Compound	Space group	Theory	Result
Sc<sub>4</sub>Te<sub>5</sub>S	C2/m	r2SCAN+rVV10	S rms displacement from equilibrium along a, ⟨u_a²⟩^(1/2), at 298 K 0.090 Å; r.m.s. amplitude of vibration of sulfur parallel to the b axis at 298 K 0.095 Å; square root of the c-axis mean-square displacement (MSD) of S at 298 K 0.098 Å
LaLi<sub>3</sub>As<sub>2</sub>	P-3m1	r2SCAN	square root of the c-axis mean-square displacement (MSD) of Li at 298 K 0.141 Å; rms vibrational amplitude of lithium in a direction perpendicular to c at 298 K 0.139 Å; square root of the c-axis mean-square displacement (MSD) of La at 298 K 0.083 Å; rms vibrational amplitude of lanthanum in a direction perpendicular to c at 298 K 0.082 Å; square root of the c-axis mean-square displacement (MSD) of As at 298 K 0.089 Å; rms vibrational amplitude of arsenic in a direction perpendicular to c at 298 K 0.087 Å
PN<sub>2</sub>H	P2/c	r2SCAN	H rms displacement from equilibrium along a, ⟨u_a²⟩^(1/2), at 298 K 0.106 Å; r.m.s. amplitude of vibration of hydrogen parallel to the b axis at 298 K 0.203 Å; square root of the c-axis mean-square displacement (MSD) of H at 298 K 0.230 Å
Fe1 Ru1 Te4	P2/m	r2SCAN	Te rms displacement from equilibrium along a, ⟨u_a²⟩^(1/2), at 298 K 0.062 Å; r.m.s. amplitude of vibration of tellurium parallel to the b axis at 298 K 0.065 Å; square root of the c-axis mean-square displacement (MSD) of Te at 298 K 0.061 Å